Simulation summary

Compound; Space group; Functional; Remark; Result
Sr3Al2Ge2; No. 71; HSE06+SOC; -; "σc/τ (undoped, 300 K) 12 ×10¹⁸ per Ω m s; σc/τ (undoped, 600 K) 12 ×10¹⁸ per Ω m s; σc/τ (undoped, 900 K) 12 ×10¹⁸ per Ω m s"
ThSiS; No. 139; HSE06+SOC; -; "ratio of a-axis electrical conductivity to relaxation time at 300 K without doping 310 ×10¹⁸ per Ω m s; ratio of a-axis electrical conductivity to relaxation time at 600 K without doping 320 ×10¹⁸ per Ω m s; ratio of a-axis electrical conductivity to relaxation time at 900 K without doping 360 ×10¹⁸ per Ω m s; σc/τ (undoped, 300 K) 23 ×10¹⁸ per Ω m s; σc/τ (undoped, 600 K) 23 ×10¹⁸ per Ω m s; σc/τ (undoped, 900 K) 24 ×10¹⁸ per Ω m s"
Nd2Ti2O5S2; No. 139; r²SCAN+SOC; The undoped crystal's own electrons and holes change the coefficient by 10 μV/K or more up to 10¹⁸ per cm³ at 900 K, and the second set's often at heavier doping and lower temperature too. Those values hang on the gap, and on giving electrons and holes the same relaxation time. r2SCAN usually makes a gap too narrow. In the DFT code and without spin-orbit coupling, HSE06 gives these bands a gap of 2.02 eV; "undoped electrical conductivity over relaxation time at 600 K 0.00016 ×10¹⁸ per Ω m s; undoped electrical conductivity over relaxation time at 900 K 0.0095 ×10¹⁸ per Ω m s"
CaRhIn4; No. 51; r²SCAN+SOC; The undoped crystal's own electrons and holes change the coefficient by 10 μV/K or more up to 10²¹ per cm³ at 300 K, up to 10²¹ at 600 K and up to 10²¹ at 900 K, and the second set's often at heavier doping and lower temperature too. Those values, of which some even have their sign reversed, hang on the overlap, and on giving electrons and holes the same relaxation time. HSE06 gives these bands no gap; "σc/τ (undoped, 300 K) 220 ×10¹⁸ per Ω m s; σc/τ (undoped, 600 K) 210 ×10¹⁸ per Ω m s; σc/τ (undoped, 900 K) 210 ×10¹⁸ per Ω m s"
Ba2Ca2As2O; I4/mmm; r²SCAN+SOC; The undoped crystal's own electrons and holes change the coefficient by 10 μV/K or more up to 10¹⁸ per cm³ at 900 K, and the second set's often at heavier doping and lower temperature too. Those values hang on the gap, and on giving electrons and holes the same relaxation time. r2SCAN usually makes a gap too narrow. HSE06 gives these bands a gap of 0.97 eV; "undoped electrical conductivity over relaxation time at 600 K 0.0037 ×10¹⁸ per Ω m s; undoped electrical conductivity over relaxation time at 900 K 0.064 ×10¹⁸ per Ω m s"
CdSnAsP; No. 9; HSE06+SOC; -; "undoped electrical conductivity over relaxation time at 600 K 0.0019 ×10¹⁸ per Ω m s; undoped electrical conductivity over relaxation time at 900 K 0.042 ×10¹⁸ per Ω m s"
Mg6Ge2Si; Immm; HSE06+SOC; -; "σc/τ (undoped, 300 K) 0.00028 ×10¹⁸ per Ω m s; σc/τ (undoped, 600 K) 0.088 ×10¹⁸ per Ω m s; σc/τ (undoped, 900 K) 0.78 ×10¹⁸ per Ω m s"
BiAsSe3; No. 160; HSE06+SOC; -; "undoped electrical conductivity over relaxation time at 300 K 0.00016 ×10¹⁸ per Ω m s; undoped electrical conductivity over relaxation time at 600 K 0.046 ×10¹⁸ per Ω m s; undoped electrical conductivity over relaxation time at 900 K 0.41 ×10¹⁸ per Ω m s"
BaAg2TiSe3S; No. 1; HSE06+SOC; -; "intrinsic σ/τ along the most conductive axis at 900 K 0.0028 ×10¹⁸ per Ω m s; intrinsic conductivity per relaxation time σ/τ at 900 K along the second most conductive axis 0.0020 ×10¹⁸ per Ω m s; intrinsic conductivity per relaxation time σ/τ at 900 K along the least conductive axis 0.0017 ×10¹⁸ per Ω m s"
SrMgSn; No. 62; HSE06+SOC; -; "ratio of a-axis electrical conductivity to relaxation time at 300 K without doping 2.6 ×10¹⁸ per Ω m s; ratio of a-axis electrical conductivity to relaxation time at 600 K without doping 4.7 ×10¹⁸ per Ω m s; ratio of a-axis electrical conductivity to relaxation time at 900 K without doping 7.4 ×10¹⁸ per Ω m s; intrinsic σ/τ along b at 300 K 5.0 ×10¹⁸ per Ω m s; intrinsic σ/τ along b at 600 K 8.9 ×10¹⁸ per Ω m s; intrinsic σ/τ along b at 900 K 14 ×10¹⁸ per Ω m s"
CuGaTeSe; No. 9; r²SCAN+SOC; The undoped crystal's own electrons and holes change the coefficient by 10 μV/K or more up to 10¹⁹ per cm³ at 900 K, and the second set's often at heavier doping and lower temperature too. Those values hang on the gap, and on giving electrons and holes the same relaxation time. r2SCAN usually makes a gap too narrow. HSE06 gives these bands a gap of 1.26 eV; "undoped electrical conductivity over relaxation time at 300 K 6.4e-06 ×10¹⁸ per Ω m s; undoped electrical conductivity over relaxation time at 600 K 0.0075 ×10¹⁸ per Ω m s; undoped electrical conductivity over relaxation time at 900 K 0.10 ×10¹⁸ per Ω m s"
K4PdP2S8; P-1; r²SCAN+SOC; -; undoped electrical conductivity over relaxation time at 900 K 4.6e-05 ×10¹⁸ per Ω m s
HgSnS; Cmcm; r²SCAN+SOC; The undoped crystal's own electrons and holes change the coefficient by 10 μV/K or more up to 10²⁰ per cm³ at 300 K, up to 10²⁰ at 600 K and up to 10²⁰ at 900 K, and the second set's often at heavier doping and lower temperature too. Those values, of which some even have their sign reversed, hang on the overlap, and on giving electrons and holes the same relaxation time. r2SCAN can close a real gap. HSE06 gives these bands no gap; "ratio of a-axis electrical conductivity to relaxation time at 300 K without doping 28 ×10¹⁸ per Ω m s; ratio of a-axis electrical conductivity to relaxation time at 600 K without doping 31 ×10¹⁸ per Ω m s; ratio of a-axis electrical conductivity to relaxation time at 900 K without doping 34 ×10¹⁸ per Ω m s; intrinsic σ/τ along b at 300 K 24 ×10¹⁸ per Ω m s; intrinsic σ/τ along b at 600 K 26 ×10¹⁸ per Ω m s; intrinsic σ/τ along b at 900 K 30 ×10¹⁸ per Ω m s"
Ba2Ca2BiSbS; No. 107; r²SCAN+SOC; The undoped crystal's own electrons and holes change the coefficient by 10 μV/K or more up to 10¹⁸ per cm³ at 600 K and up to 10¹⁹ at 900 K, and the second set's often at heavier doping and lower temperature too. Those values hang on the gap, and on giving electrons and holes the same relaxation time. r2SCAN usually makes a gap too narrow. HSE06 gives these bands a gap of 0.56 eV; "ratio of a-axis electrical conductivity to relaxation time at 300 K without doping 0.00054 ×10¹⁸ per Ω m s; ratio of a-axis electrical conductivity to relaxation time at 600 K without doping 0.085 ×10¹⁸ per Ω m s; ratio of a-axis electrical conductivity to relaxation time at 900 K without doping 0.57 ×10¹⁸ per Ω m s; σc/τ (undoped, 300 K) 4.3e-05 ×10¹⁸ per Ω m s; σc/τ (undoped, 600 K) 0.0088 ×10¹⁸ per Ω m s; σc/τ (undoped, 900 K) 0.068 ×10¹⁸ per Ω m s"
In2Te2S; No. 109; HSE06+SOC; -; "ratio of a-axis electrical conductivity to relaxation time at 900 K without doping 0.00012 ×10¹⁸ per Ω m s; σc/τ (undoped, 900 K) 4.2e-05 ×10¹⁸ per Ω m s"
CoPS; No. 61; HSE06+SOC; -; undoped electrical conductivity over relaxation time at 900 K 0.00011 ×10¹⁸ per Ω m s
Ba4In6O13; No. 45; r²SCAN+SOC; The undoped crystal's own electrons and holes change the coefficient by 10 μV/K or more up to 10¹⁸ per cm³ at 900 K, and the second set's often at heavier doping and lower temperature too. Those values hang on the gap, and on giving electrons and holes the same relaxation time. r2SCAN usually makes a gap too narrow. HSE06 gives these bands a gap of 1.65 eV; "ratio of a-axis electrical conductivity to relaxation time at 600 K without doping 0.00092 ×10¹⁸ per Ω m s; ratio of a-axis electrical conductivity to relaxation time at 900 K without doping 0.026 ×10¹⁸ per Ω m s; intrinsic σ/τ along b at 600 K 0.00054 ×10¹⁸ per Ω m s; intrinsic σ/τ along b at 900 K 0.015 ×10¹⁸ per Ω m s; σc/τ (undoped, 600 K) 0.0010 ×10¹⁸ per Ω m s; σc/τ (undoped, 900 K) 0.029 ×10¹⁸ per Ω m s"
HfPdSi; No. 62; HSE06+SOC; -; "ratio of a-axis electrical conductivity to relaxation time at 300 K without doping 23 ×10¹⁸ per Ω m s; ratio of a-axis electrical conductivity to relaxation time at 600 K without doping 25 ×10¹⁸ per Ω m s; ratio of a-axis electrical conductivity to relaxation time at 900 K without doping 29 ×10¹⁸ per Ω m s; intrinsic σ/τ along b at 300 K 34 ×10¹⁸ per Ω m s; intrinsic σ/τ along b at 600 K 38 ×10¹⁸ per Ω m s; intrinsic σ/τ along b at 900 K 45 ×10¹⁸ per Ω m s"
Sb2Se3; No. 167; r²SCAN+SOC; The undoped crystal's own electrons and holes change the coefficient by 10 μV/K or more up to 10¹⁸ per cm³ at 300 K, up to 10¹⁹ at 600 K and up to 10²⁰ at 900 K, and the second set's often at heavier doping and lower temperature too. Those values, of which some even have their sign reversed, hang on the gap, and on giving electrons and holes the same relaxation time. r2SCAN usually makes a gap too narrow. HSE06 gives these bands a gap of 0.30 eV; "undoped electrical conductivity over relaxation time at 300 K 0.49 ×10¹⁸ per Ω m s; undoped electrical conductivity over relaxation time at 600 K 3.1 ×10¹⁸ per Ω m s; undoped electrical conductivity over relaxation time at 900 K 6.9 ×10¹⁸ per Ω m s"
MgHfNi2Bi2; No. 122; HSE06+SOC; -; "ratio of a-axis electrical conductivity to relaxation time at 300 K without doping 0.016 ×10¹⁸ per Ω m s; ratio of a-axis electrical conductivity to relaxation time at 600 K without doping 0.55 ×10¹⁸ per Ω m s; ratio of a-axis electrical conductivity to relaxation time at 900 K without doping 2.3 ×10¹⁸ per Ω m s; σc/τ (undoped, 300 K) 0.024 ×10¹⁸ per Ω m s; σc/τ (undoped, 600 K) 0.66 ×10¹⁸ per Ω m s; σc/τ (undoped, 900 K) 2.4 ×10¹⁸ per Ω m s"
ZrTi2N4; Cmcm; HSE06+SOC; -; "undoped electrical conductivity over relaxation time at 300 K 10 ×10¹⁸ per Ω m s; undoped electrical conductivity over relaxation time at 600 K 12 ×10¹⁸ per Ω m s; undoped electrical conductivity over relaxation time at 900 K 15 ×10¹⁸ per Ω m s"
CuGaS2; Pmn21; r²SCAN+SOC; The undoped crystal's own electrons and holes change the coefficient by 10 μV/K or more up to 10¹⁹ per cm³ at 300 K, up to 10²⁰ at 600 K and up to 10²⁰ at 900 K, and the second set's often at heavier doping and lower temperature too. Those values, of which some even have their sign reversed, hang on the gap, and on giving electrons and holes the same relaxation time. r2SCAN can close a real gap. HSE06 gives these bands a gap of 0.73 eV; "undoped electrical conductivity over relaxation time at 300 K 0.76 ×10¹⁸ per Ω m s; undoped electrical conductivity over relaxation time at 600 K 2.1 ×10¹⁸ per Ω m s; undoped electrical conductivity over relaxation time at 900 K 3.7 ×10¹⁸ per Ω m s"
gamma′-GaSe; -; r²SCAN+SOC; -; "ratio of a-axis electrical conductivity to relaxation time at 900 K without doping 0.0014 ×10¹⁸ per Ω m s; σc/τ (undoped, 900 K) 0.0025 ×10¹⁸ per Ω m s"
CuHg2AlTe4; No. 31; r²SCAN+SOC; The undoped crystal's own electrons and holes change the coefficient by 10 μV/K or more up to 10¹⁸ per cm³ at 600 K and up to 10¹⁹ at 900 K, and the second set's often at heavier doping and lower temperature too. Those values, of which some even have their sign reversed, hang on the gap, and on giving electrons and holes the same relaxation time. r2SCAN usually makes a gap too narrow. HSE06 gives these bands a gap of 0.80 eV; "σc/τ (undoped, 600 K) 0.083 ×10¹⁸ per Ω m s; σc/τ (undoped, 900 K) 0.45 ×10¹⁸ per Ω m s"